Calculated properties

According to r²SCAN+rVV10, monoclinic Cs2Li3I5 [C2/m] has a total spin moment of 0.00 μB per formula unit.

According to SCAN, trigonal Hf3WFe8 [P3m1] (remark: another spin order may be lower) has a net magnetic moment of 15.86 μB per formula unit.